Within r2SCAN meta-GGA, Ba3Ta4O12 [Im-3m] is found to have a magnetic moment of 0.00 μB/formula unit. Within r²SCAN+rVV10, YBiTeS2 [R3m] is found to have a magnetic moment of 0.00 μB/formula unit. Within r2SCAN meta-GGA, LuOI [P4/nmm, No. 129] is found to have a magnetic moment of 0.00 μB/formula unit. WCo4Al [F-43m] was studied in r2SCAN meta-GGA (remark: doubtful; another spin order may be lower), where its magnetic moment equals 5.42 μB/formula unit. Within r2SCAN meta-GGA, Fe2TiO4 [Fd-3m, No. 227] (remark: other calculations of this phase find no net moment) is found to have a magnetic moment of 8.00 μB/formula unit. Within r2SCAN meta-GGA, MgNb [R-3m, No. 166] (remark: the magnetic order is undecided) is found to have a magnetic moment of 0.2 μB/formula unit. Within r2SCAN meta-GGA, BaTa2O6 [C2/m] is found to have a magnetic moment of 0.00 μB/formula unit. Cu2ScAlO4 [Pbcn, No. 60] was studied in r2SCAN meta-GGA, where its magnetic moment equals 0.00 μB/formula unit. Within WC, NiFe [Pm-3m, No. 221] is found to have a magnetic moment of 3.48 μB/formula unit. Within r2SCAN meta-GGA, ScFe2Si2 [I4/mmm, No. 139] is found to have a magnetic moment of 4.86 μB/formula unit. Within r2SCAN meta-GGA, ScCoAl5 [P4/mmm, No. 123] is found to have a magnetic moment of 0.00 μB/formula unit. CrOBr [Pmmn, No. 59] was studied in r²SCAN+U+rVV10 (remark: the magnetic order is undecided), where its magnetic moment equals 3.0 μB/formula unit. Within HSE06 hybrid DFT, Y2Mn3NiSi4 [P-4m2, No. 115] (remark: another spin order may be lower) is found to have a magnetic moment of 11.75 μB/formula unit. Within rVV10+U, TiVSn2O8 [Immm] (remark: another spin order may be lower) is found to have a magnetic moment of 1.00 μB/formula unit. Within HISS, SrCuO6I [P312] (remark: other calculations of this phase find no net moment) is found to have a magnetic moment of 2.00 μB/formula unit. Within DFT-LDA, BaZrN2 [P4/nmm, No. 129] is found to have a magnetic moment of 0.00 μB/formula unit.